Computed values

compound; space group; theory; result
AlNb3Ta2; Cmmm; r²SCAN; "unscreened free-carrier plasma energy ħω_p 4.50 eV; smallest principal value of unscreened ħω_p 3.76 eV; lowest plasmon energy 20.73 eV; plasmonic quality factor −ε1/ε2 at 633 nm 0.26; αs (opaque sample) 36 %; visible light transmittance of a 10 nm film 20 %"
Mn4Co3Pt; Pmmm; r²SCAN; "unscreened free-carrier plasma energy ħω_p 4.57 eV; smallest principal value of unscreened ħω_p 4.43 eV; lowest plasmon energy 14.14 eV; αs (opaque sample) 44 %; visible light transmittance of a 10 nm film 23 %; hyperbolic spectral bandwidth Δ(ħω) 0.00 eV"
Ni7Ta2; C2/m; r²SCAN; "unscreened free-carrier plasma energy ħω_p 3.13 eV; smallest principal value of unscreened ħω_p 2.61 eV; lowest plasmon energy 16.73 eV; plasmonic quality factor −ε1/ε2 at 633 nm 0.18; αs (opaque sample) 35 %; visible light transmittance of a 10 nm film 18 %"
RhVZn; P4/nmm; r²SCAN; "unscreened free-carrier plasma energy ħω_p 2.69 eV; smallest principal value of unscreened ħω_p 1.39 eV; lowest plasmon energy 12.16 eV; αs (opaque sample) 38 %; visible light transmittance of a 10 nm film 13 %; hyperbolic spectral bandwidth Δ(ħω) 0.00 eV"
MgRhBi; F-43m; r²SCAN; "unscreened free-carrier plasma energy ħω_p 6.21 eV; lowest plasmon energy 2.79 eV; spectral width of the transmission window above the plasmon 0.00 eV; plasmonic quality factor −ε1/ε2 at 633 nm 0.26; αs (opaque sample) 37 %; visible light transmittance of a 10 nm film 42 %"
Ba3InAlSi2; Imm2; r²SCAN; "unscreened free-carrier plasma energy ħω_p 2.09 eV; smallest principal value of unscreened ħω_p 0.63 eV; lowest plasmon energy 10.48 eV; αs (opaque sample) 60 %; visible light transmittance of a 10 nm film 32 %; hyperbolic spectral bandwidth Δ(ħω) 0.27 eV"
Au2LaSi2; I4/mmm; r²SCAN; "unscreened free-carrier plasma energy ħω_p 4.88 eV; lowest plasmon energy 13.89 eV; αs (opaque sample) 45 %; visible light transmittance of a 10 nm film 21 %; hyperbolic spectral bandwidth Δ(ħω) 0.00 eV; average interband ε₂ between 800 and 2500 nm 22"
Ge4HfSc; Amm2; r²SCAN; "unscreened free-carrier plasma energy ħω_p 4.42 eV; smallest principal value of unscreened ħω_p 2.91 eV; lowest plasmon energy 17.74 eV; plasmonic quality factor −ε1/ε2 at 633 nm 0.09; αs (opaque sample) 40 %; visible light transmittance of a 10 nm film 21 %"
InIr2Sn3Sr2; Cm; r²SCAN; "unscreened free-carrier plasma energy ħω_p 3.96 eV; smallest principal value of unscreened ħω_p 3.18 eV; lowest plasmon energy 13.02 eV; plasmonic quality factor −ε1/ε2 at 633 nm 0.05; αs (opaque sample) 47 %; visible light transmittance of a 10 nm film 36 %"
CsCl-type InTe; -; r²SCAN+rVV10; "unscreened free-carrier plasma energy ħω_p 6.51 eV; lowest plasmon energy 14.13 eV; plasmonic quality factor −ε1/ε2 at 633 nm 0.06; αs (opaque sample) 42 %; visible light transmittance of a 10 nm film 45 %; average interband ε₂ between 800 and 2500 nm 8.9"
Sc3MgPd12; P4/mmm; r²SCAN; "unscreened free-carrier plasma energy ħω_p 4.46 eV; smallest principal value of unscreened ħω_p 3.88 eV; lowest plasmon energy 8.92 eV; αs (opaque sample) 43 %; visible light transmittance of a 10 nm film 12 %; hyperbolic spectral bandwidth Δ(ħω) 0.00 eV"
NiPt; Pmmn; r²SCAN; "unscreened free-carrier plasma energy ħω_p 6.76 eV; smallest principal value of unscreened ħω_p 6.61 eV; plasmonic quality factor −ε1/ε2 at 633 nm 0.63; αs (opaque sample) 26 %; visible light transmittance of a 10 nm film 18 %; hyperbolic spectral bandwidth Δ(ħω) 0.00 eV"
AuBi4Mg10; I4/m; r²SCAN+rVV10; "unscreened free-carrier plasma energy ħω_p 3.16 eV; smallest principal value of unscreened ħω_p 3.10 eV; lowest plasmon energy 0.83 eV; spectral width of the transmission window above the plasmon 0.00 eV; αs (opaque sample) 53 %; visible light transmittance of a 10 nm film 22 %"
RhZn4Zr; F-43m; r²SCAN; "unscreened free-carrier plasma energy ħω_p 1.83 eV; lowest plasmon energy 14.71 eV; αs (opaque sample) 47 %; visible light transmittance of a 10 nm film 17 %; average interband ε₂ between 800 and 2500 nm 17"
WRhPd; Cmcm; r²SCAN; "unscreened free-carrier plasma energy ħω_p 5.24 eV; smallest principal value of unscreened ħω_p 3.82 eV; lowest plasmon energy 10.13 eV; αs (opaque sample) 38 %; visible light transmittance of a 10 nm film 13 %; hyperbolic spectral bandwidth Δ(ħω) 0.00 eV"
Mg2ZrRh3; P4/mmm; r²SCAN; "unscreened free-carrier plasma energy ħω_p 4.47 eV; smallest principal value of unscreened ħω_p 4.18 eV; lowest plasmon energy 8.74 eV; plasmonic quality factor −ε1/ε2 at 633 nm 0.21; αs (opaque sample) 41 %; visible light transmittance of a 10 nm film 30 %"